* Cu₂PdTi₂ (Immm): DFT (r2SCAN) ρ 7.74 g/cm³, E_hull (compound itself excluded from the hull) 76 meV atom⁻¹, cohesive energy of the solid 4.51 eV/atom, total DOS at the Fermi energy 0.63 per eV per atom
* Mo₃WSe₈ (P6̄m2): HSE06+D3 ΔHf -0.7 eV/atom
* C₃₀H₃₂Cl₂Cu₂N₆O₂S₂ (C2/m): r2SCAN+rVV10 rigidity modulus 8.5 GPa, modulus of elasticity in tension 22.0 GPa, Poisson ratio 0.30, ρ 1.75 g/cm³, bulk modulus (K) 13.3 GPa, universal elastic anisotropy index 3.6
* Ni₈Co₃ (C2/m): Meep, on r2SCAN dense L/S contrast of the mask 95.6 %, best focus (BF) difference between two pitches on the photomask 7.3 nm
* Cu5Si2S7 (Cc): DFT (r2SCAN) reflectivity for light of wavelength 450 nm 27 %, reflectivity for light of wavelength 550 nm 20 %, reflectivity for light of wavelength 633 nm 20 %, reflectivity for light of wavelength 650 nm 19 %
* VPbRbCl₆ (P312): r2SCAN+U+rVV10 energy above the convex hull 66 meV atom⁻¹, ρ 3.27 g/cm³, DFT+SOC formation energy -1.563 eV/atom
* GaIrBa₂N (P4/mmm): r2SCAN+rVV10 real part of the dielectric function at 633 nm -7.4, imaginary relative permittivity (2nk) at 633 nm 6.4
* Ir₃Si₂ (P3̄m1): DFT (LDA) mean atomic volume 14 Å³ per atom